Simulation summary

crystal & symmetry & case & functional & remark & result \\
\hline
La6AgGa & I4/mmm & - & r2SCAN & - & number of 5d electrons per lanthanum atom in filled states 2.2; normalized first moment of the occupied La 5d projected density of states about E$_{F}$ -1.07 eV; number of 4f electrons per lanthanum atom in filled states 0.1; normalized first moment of the occupied La 4f projected density of states about E$_{F}$ -0.76 eV; number of 4d electrons per silver atom in filled states 9.7; normalized first moment of the occupied Ag 4d projected density of states about E$_{F}$ -5.03 eV \\
Ta4FeCo & I422 & +3% shear strain between [110] and [001] & PBEsol & without LO-TO splitting & ω$_{max}$(Γ) 314 cm^-1 \\
Y3Si5 on Si(001), with segregated Ba & - & - & r²SCAN with HSE06 band edges & this method failed its lab check & electron Schottky barrier 0.45 eV; hole Schottky barrier 0.66 eV \\
Sr$_{2}$La$_{2}$ZnW$_{2}$O$_{12}$ & R$\bar{3}$m & - & PET-OMat-S (machine-learned potential) & without LO-TO splitting & ω$_{max}$(Γ) 819 cm^-1 \\